r2SCAN with spin–orbit coupling predicts that SrInAs (Pnma) (remark: The undoped crystal's own electrons and holes change the coefficient by 10 μV/K or more up to 10²⁰ per cm³ at 300 K, up to 10²⁰ at 600 K and up to 10²⁰ at 900 K, and the second set's often at heavier doping and lower temperature too. Those values, of which some even have their sign reversed, hang on the overlap, and on giving electrons and holes the same relaxation time. r2SCAN can close a real gap. HSE06 gives these bands no gap) has an intrinsic σ/τ along the a axis at 300 K of 20 ×10¹⁸ per Ω m s, an intrinsic σ/τ along the a axis at 600 K of 22 ×10¹⁸ per Ω m s, an intrinsic σ/τ along the a axis at 900 K of 25 ×10¹⁸ per Ω m s, an intrinsic electrical conductivity in the b direction divided by the relaxation time at 300 K of 58 ×10¹⁸ per Ω m s, an intrinsic electrical conductivity in the b direction divided by the relaxation time at 600 K of 65 ×10¹⁸ per Ω m s and an intrinsic electrical conductivity in the b direction divided by the relaxation time at 900 K of 76 ×10¹⁸ per Ω m s.